Calculated properties

Formula, Space group, Functional, Result
Sr3CaSc2Ag8Ge6, Fmm2, r²SCAN, cell volume V 1762 Å³; number of atoms in the cell 80
Cs2AsP2, C2/m, GGA-PBEsol, cell volume V (Z = 4) 722.9 Å³; volume per atom 36.14 Å³
W2V2S5Te3, Pm, LDA, cell volume V (12 atoms) 232.4 Å³
Cu2SnSiS4, I-42m, HSE06, cell volume V 323.5 Å³; number of atoms in the cell 16
Ca2SiSe4, Fd-3m, r2SCAN+rVV10, cell volume V 1440 Å³; number of formula units Z 8
BaSn2, Fd-3m, r²SCAN, cell volume V 771.1 Å³; number of atoms in the cell 24; volume per atom 32.13 Å³
Hf2ZrS6, Cm, r²SCAN, cell volume V 410.0 Å³; number of atoms in the cell 18
Ni2Cu2AuZn2, C2/m, r²SCAN, cell volume V 175.3 Å³; number of formula units Z 2
FrRb2I2Br, Cm, r²SCAN, cell volume V 1225 Å³; number of atoms in the cell 24; volume per atom 51.04 Å³
Rb2CdPbTe4, P4/nbm, GGA-PBEsol, cell volume V 564.0 Å³; number of atoms in the cell 16
LBO (LiB3O5), -, PBE+D3, cell volume V 322.6 Å³; number of atoms in the cell 36; volume per atom 8.960 Å³
Cu3CdSbS5, P21, r2SCAN+rVV10, cell volume V (Z = 4) 808.0 Å³
TlAlAs2O6, P-3, r2SCAN+rVV10, cell volume V (40 atoms) 564.0 Å³; volume per atom 14.10 Å³
AgCoB, P4/nmm, r²SCAN, cell volume V 68.17 Å³; number of atoms in the cell 6; volume per atom 11.36 Å³
BiNiO3, R3c, PET-OMAD-S (machine-learned potential), cell volume V (hexagonal axes) 333.3 Å³; number of atoms in the cell 30; volume per atom 11.11 Å³
TaNbCo5Ni, P4/mmm, GGA-PBEsol, cell volume V 92.60 Å³; number of formula units Z 1; volume per atom 11.58 Å³